Calculated properties

r²SCAN predicts that Cu₂CaP₂ (I4/mmm, tetragonal) has a bare intraband plasma frequency ħω_p of 2.90 eV, a smallest principal Drude plasma energy ħω_p of 2.85 eV, a lowest plasmon energy of 17.05 eV, a percentage of solar radiation absorbed by an opaque slab of 58 %, a visible light transmittance of a 10 nm film of 31 % and a width of the energy range where the principal components of Re ε differ in sign of 0.06 eV.

r²SCAN predicts that CuCo₂Hf₃ (Cmmm, orthorhombic) has a bare intraband plasma frequency ħω_p of 4.20 eV, a smallest principal Drude plasma energy ħω_p of 3.96 eV, a lowest plasmon energy of 15.67 eV, a percentage of solar radiation absorbed by an opaque slab of 48 %, a visible light transmittance of a 10 nm film of 30 % and a width of the energy range where the principal components of Re ε differ in sign of 0.00 eV.

r²SCAN gives TiHfSb (P4/nmm, tetragonal) a bare intraband plasma frequency ħω_p of 3.64 eV, a smallest principal Drude plasma energy ħω_p of 2.48 eV, a lowest plasmon energy of 17.60 eV, a percentage of solar radiation absorbed by an opaque slab of 46 %, a visible light transmittance of a 10 nm film of 25 % and a width of the energy range where the principal components of Re ε differ in sign of 0.00 eV.

r²SCAN predicts that CdNi₄Tm (F4̄3m, cubic) has a bare intraband plasma frequency ħω_p of 3.76 eV, a lowest plasmon energy of 9.01 eV, a plasmonic figure of merit −ε′/ε″ at 633 nm of 0.68, a percentage of solar radiation absorbed by an opaque slab of 37 %, a visible light transmittance of a 10 nm film of 30 % and a mean imaginary part of the interband dielectric function from 800 to 2500 nm of 53.